DFT results

Compound; Symmetry; System; Method; Remark; Result
MoNi4/AlGaSb2 (110) metal-semiconductor junction; -; -; r2SCAN with HSE06 band edges; this method failed its lab check; "Schottky barrier height for electrons 0.46 eV; Schottky barrier height for holes 0.38 eV"
Mg2CdS3; Fdd2; cadmium antisite on the sulfur site, Wyckoff position 16b at (0.0, 0.25, 0.37); r2SCAN with HSE06 band edges; further charges may be stable; "zero-phonon line (ZPL) for hole capture at q = +1 2.30 eV; Franck-Condon shift d_FC for capture of a hole by a center of charge +1 0.75 eV; average phonon energy ⟨ħω⟩ for hole trapping at a defect of charge +1 25 meV; lower bound on the Huang–Rhys factor S for hole capture in charge state +1 30.6; classical hole capture barrier from the configuration coordinate diagram (initial charge +1) 0.81 eV; photoluminescence peak energy for radiative recombination of a valence-band hole with the defect in charge state +1 1.55 eV"